First-principles data

According to PBEsol, KBaH$_{3}$ (space group Pm$\bar{3}$m, No. 221) has a cell volume V of 99.42 Å³, a number of formula units Z of 1 and a volume per atom of 19.88 Å³.

According to PBEsol, Ni$_{9}$Al$_{2}$Ge (space group P$\bar{3}$m1, No. 164) has a conventional cell volume of 130.9 Å³ and a number of formula units Z of 1.